formula  space group  method  result
monoclinic Cr1 H6 Na3  No. 12  PET-OMat-S (machine-learned potential)  unit cell volume 230.8 Å³; number of atoms in the cell 20
IrGa  Pnma  r2SCAN meta-GGA  unit cell volume 118.8 Å³; number of formula units Z 4